Crystal & Space group & Case & Functional & Result \\
\hline
Y4MgGa12 & Im-3m & - & r2SCAN & real relative permittivity (n² − k²) at 633 nm -8.9; imaginary part of the dielectric function at 633 nm 35 \\
Na2S2O7 & P-1 & (010) surface plane, outermost layer O, subsurface O and Na, from the bulk band edges & r2SCAN & surface electron affinity 1.89 eV \\